Simulation summary

hafnium zirconium titanium oxide Hf2ZrTiO8 (space group C222); MACE-MPA-0+D3(BJ) (machine-learned potential); conventional cell volume (24 atoms) 326.4 Å³
Ga2Al2PBi3 (space group P3m1); GGA-PBEsol; unit cell volume (Z = 1) 228.5 Å³
radium titanium technetium oxide Ra2TiTcO6 (space group Amm2); r²SCAN+U; unit cell volume (20 atoms) 272.2 Å³
V3Rh (space group Pm-3n); PET-OMat-S (machine-learned potential); volume of the unit cell 109.0 Å³; number of atoms in the cell 8
WC-type MoP; r²SCAN; volume of the conventional unit cell 28.84 Å³; number of formula units Z 1; volume per atom 14.42 Å³
NbO2 (space group I41/amd); GGA-PBEsol; unit cell volume (Z = 4) 138.8 Å³
LaLuPBi (space group R3m); GGA-PBEsol; cell volume V (hexagonal axes, Z = 3) 327.3 Å³
Be2Zn2Te3Se (space group C2); HSE; unit cell volume 383.3 Å³; number of atoms in the cell 16; volume per atom 23.96 Å³
MgCN2 (space group C2/m); PET-OMAD-S (machine-learned potential); unit cell volume 86.75 Å³; number of atoms in the cell 8
zirconium titanium telluride Zr3TiTe12 (space group Cm); rVV10; unit cell volume 962.1 Å³; number of formula units Z 2
Nb-V-Au compound NbVAu2 (space group P4/mmm); GGA-PBEsol; conventional cell volume (Z = 1) 63.60 Å³
platinum palladium germanide PtPdGe2 (space group Pmc21); LDA; cell volume V (Z = 2) 126.5 Å³
Sb6Te3Se (space group Pm); r²SCAN; cell volume V 314.0 Å³; number of atoms in the cell 10
vanadium fluoride V2F7 (space group P2/c); r²SCAN+D4; unit cell volume (36 atoms) 474.5 Å³
GeS2 (space group Pna21); LDA; unit cell volume (Z = 4) 258.8 Å³
sodium bismuth oxide Na3BiO3 (space group R3m); GGA-PBE; unit cell volume (hexagonal axes, Z = 3) 353.9 Å³
thallium copper aluminum telluride TlCuAl2Te4 (space group Amm2); HSE06+D3; unit cell volume (16 atoms) 470.2 Å³
calcium hafnium zirconium oxide Ca2HfZrO6 (space group P4/mmm); r²SCAN; volume of the conventional unit cell 137.5 Å³; number of formula units Z 1
TiSiO4 (space group F-43m); PBE+U; unit-cell volume 513.3 Å³; number of atoms in the cell 24
SiPb (space group I-4m2); r²SCAN; unit-cell volume 96.64 Å³; number of atoms in the cell 4
Pt5S2Se8 (space group C2/m); PBE+D3(BJ); cell volume V 581.0 Å³; number of formula units Z 2; volume per atom 19.37 Å³
NiCo4Te10 (space group C2/m); r²SCAN; unit cell volume 700.8 Å³; number of atoms in the cell 30; volume per atom 23.36 Å³
Co-Ni-Zn compound Co2NiZn (space group P4mm); r²SCAN; unit cell volume (4 atoms) 45.12 Å³
manganese niobium oxide MnNbO4 (space group I41md); r²SCAN+U; unit-cell volume 269.8 Å³; number of formula units Z 4; volume per atom 11.24 Å³
yttrium aluminum oxide YAlO3 (space group R-3c); r²SCAN; conventional cell volume (hexagonal axes, Z = 6) 302.7 Å³
Ti6AlSiC4 (space group P-6m2); GGA-PBE; volume of the conventional unit cell 148.9 Å³; number of atoms in the cell 12
titanium tantalum aluminum carbide Ti5TaAl2C4 (space group P-3m1); HSE; volume of the unit cell 152.0 Å³; number of atoms in the cell 12
AgMg6AlSn8(BO3)16 (space group R-3); r²SCAN; unit cell volume (hexagonal axes) 2323 Å³; number of formula units Z 3
Cd-Mg-In compound Cd4MgIn3 (space group R-3m); PET-OMat-S (machine-learned potential); unit cell volume (hexagonal axes) 603.4 Å³; number of formula units Z 3
Zr2CuGeSi3 (space group Cmcm); r²SCAN; cell volume 456.4 Å³; number of atoms in the cell 28; volume per atom 16.30 Å³
Na2LiMnF5 (space group Ima2); r²SCAN+U; unit cell volume (Z = 4) 446.0 Å³
tin silicide SnSi4 (space group C2/m); GGA-PBEsol; cell volume 449.4 Å³; number of formula units Z 4